{"compound": "hexagonal PdV4S8", "space_group": "P63/mmc", "method": "r²SCAN", "Bader partial charge averaged over Pd sites [e]": 0.49, "Bader partial charge averaged over V sites [e]": 1.45, "Bader partial charge averaged over S sites [e]": -0.79}